Calculated properties

crystal, space group, theory, result
In8N5P3, P3m1, PBEsol, volume of the unit cell 299.8 Å³; number of formula units Z 1; volume per atom 18.74 Å³
beta-cristobalite-type GeO2, #122, PBEsol, volume of the unit cell 193.4 Å³; number of formula units Z 4; volume per atom 16.11 Å³
Mn2CoSn, #216, SevenNet-l3i5 (machine-learned potential), volume of the unit cell 230.1 Å³; number of formula units Z 4
InZr3N2, #194, PBEsol, volume of the unit cell (12 atoms) 183.0 Å³
β-cristobalite SiO2, #122, Tersoff (force field), volume of the unit cell (Z = 4) 191.2 Å³
RbK4LiAs2, #166, HSE06, volume of the unit cell (hexagonal axes) 800.3 Å³; number of formula units Z 3
CaMgAg2Zn, #22, r²SCAN+D3(BJ)-ATM+SOC, volume of the unit cell 422.7 Å³; number of formula units Z 4; volume per atom 21.13 Å³
CuZr3S6, #1, r2SCAN, volume of the unit cell (20 atoms) 422.4 Å³
MgZr3, #187, HSE06, volume of the unit cell 93.52 Å³; number of atoms in the cell 4; volume per atom 23.38 Å³
rock salt GeC, -, MS-PBEl, volume of the unit cell (Z = 4) 83.24 Å³; volume per atom 10.41 Å³
Mo2PtC, #164, r²SCAN+SOC, volume of the unit cell 51.75 Å³; number of atoms in the cell 4; volume per atom 12.94 Å³
Fe2Pd3Ni3, Pmmm, PBEsol, volume of the unit cell (Z = 1) 99.04 Å³; volume per atom 12.38 Å³